Calculated properties

Crystal; Method; Remark; Valence offset (film less substrate) [eV]; Conduction offset (film less substrate) [eV]
Cu2ZnGeS4(001) [I-42m] on an AlGa3N4(010) [Cm] [wurtzite (11-20)] substrate; r2SCAN+rVV10 with HSE06 band edges; -; 0.71; -1.36
KAs(001) [P212121] on a GdInO3(10-10) [P63cm] substrate; r2SCAN+rVV10 with HSE06 band edges; 4f levels left out; 2.42; 0.225
Si3Ge(112) [P-4m2] [diamond structure (110)] on a Ga2AsP(100) [P-4m2] [zincblende (110)] substrate, coincidence cell 2; r2SCAN+rVV10 with HSE06 band edges; not checked against measurements; 0.25; -0.69
CaF2(110) [Fm-3m] on a ThO2(110) [Fm-3m] substrate, coincidence cell 2; r2SCAN+rVV10 with HSE06 band edges; -; -2.74; 0.725
InN(10-10) [P63mc] on a LaInO3(110) [Pnma] substrate; r2SCAN+rVV10 with HSE06 band edges; -; 1.42; -2.25
Si3N4(10-10) [P31c] on a BN(110) [F-43m] substrate; r2SCAN+rVV10 with HSE06 band edges; -; 0.351; 0.702
Si3N4(11-20) [P63/m] on a ZnTe(110) [F-43m] substrate; r2SCAN+rVV10 with HSE06 band edges; -; -2.47; 1.29
CsH(100) [Fm-3m] on a BeO(10-10) [P63mc] substrate; r2SCAN+rVV10 with HSE06 band edges; -; 2.07; -4.30
SrBr2(001) [P4/n] on an InP(100) [F-43m] substrate; r2SCAN+rVV10 with HSE06 band edges; -; -2.53; 1.59
ZnF2(100) [P42/mnm] on a CuGaO2(11-20) [R-3m] substrate; r2SCAN+rVV10 with HSE06 band edges; -; -3.35; 0.364
TeO3(0001) [R-3c] on a CaSnO3(0001) [R-3] substrate; r2SCAN+rVV10 with HSE06 band edges; -; -1.47; -3.12
CsCl(110) [Pm-3m] on a CuGaS2(101) [I-42d] substrate; r2SCAN+rVV10 with HSE06 band edges; -; -2.16; 2.25
BAs(111)A [F-43m] on a BeS(111)B [F-43m] substrate, coincidence cell 2; HSE06 hybrid DFT; not checked against measurements; 2.92; 0.60
GaSb(100) [F-43m] on a GdInO3(10-10) [P63cm] substrate; r2SCAN+rVV10 with HSE06 band edges; 4f levels left out; 2.88; -0.04
Se(10-10) [P3121] on a SrSiO3(11-1) [C2/c] substrate; r2SCAN+rVV10 with HSE06 band edges; -; 2.42; -2.46
PbTe(100) [Fm-3m] on a SrO2(001) [I4/mmm] substrate; r2SCAN+rVV10 with HSE06 band edges; -; 1.65; -2.67